1. Hf1 K2 Te6 U2 (space group C2/m): r²SCAN+rVV10 magnetic moment per atom 0.5 μ_B/atom
2. Ca6 O8 Sn1 (space group Fm3̄m): DFT-r2SCAN magnetic moment per atom 0.0 μ_B/atom
3. B1 Ge2 Li2 Ru2 (space group I4mm): DFT-r2SCAN magnetic moment per atom 0.0 μ_B/atom
4. Hf5TlPbB8 (space group P3m1): DFT-r2SCAN magnetic moment per atom 0.0 μ_B/atom
5. Cl5 K1 Mn1 Zn1 (space group C2/c): r²SCAN+U+rVV10 magnetic moment per atom 0.0 μ_B/atom
6. O2 Rb1 Sc1 (space group P6₃/mmc): r²SCANh magnetic moment per atom 0.0 μ_B/atom
7. Mn1 O6 Pa1 Pt1 (space group C2/c): DFT-r2SCAN magnetic moment per atom 0.0 μ_B/atom
8. FeCo4Al (space group C2/m): DFT-r2SCAN magnetic moment per atom 1.6 μ_B/atom
9. Ca1 Fe2 Si2 (space group I4/mmm): DFT-PBEsol magnetic moment per atom 0.3 μ_B/atom
10. Yb3O4Br (space group Cmcm): DFT-r2SCAN magnetic moment per atom 0.4 μ_B/atom
11. MnAl (space group P4/mmm), spins up-up-down: WC magnetic moment per atom 0.3 μ_B/atom
12. B4 Co1 Fe4 Pd3 (space group Amm2): DFT-PBEsol magnetic moment per atom 0.8 μ_B/atom
13. F8 Sc2 Sr1 (space group C2/m): DFT-r2SCAN magnetic moment per atom 0.0 μ_B/atom
14. Co1 Mn1 Te2 (space group P4̄m2): TM magnetic moment per atom 1.2 μ_B/atom
15. Zr2CrB6 (space group P6/mmm): DFT-r2SCAN magnetic moment per atom 0.2 μ_B/atom
16. Au1 Pt1 Ru1 V1 (space group Pmmm): AM05 magnetic moment per atom 0.1 μ_B/atom
17. MnS₂ (manganese disulphide) (space group Fmm2): r²SCAN-L magnetic moment per atom 1.0 μ_B/atom
18. Ba1 Ca2 O6 W1 (space group R3): r²SCAN+U magnetic moment per atom 0.0 μ_B/atom
19. Co1 P1 Pt5 (space group P4/mmm): DFT-r2SCAN magnetic moment per atom 0.0 μ_B/atom
20. Te8 Tl4 U1 Y3 (space group R3̄m): r²SCAN+rVV10 magnetic moment per atom 0.0 μ_B/atom
21. Cd31SiSe24S8 (space group Cm): HSEsol magnetic moment per atom 0.0 μ_B/atom
22. As1 Ni2 O7 V1 (space group Cc): r²SCAN+U magnetic moment per atom 0.0 μ_B/atom
23. Ba8Ag2As (space group Cm): DFT-r2SCAN magnetic moment per atom 0.1 μ_B/atom
24. Tl3 U1 (space group Pm3̄m): DFT-r2SCAN magnetic moment per atom 0.0 μ_B/atom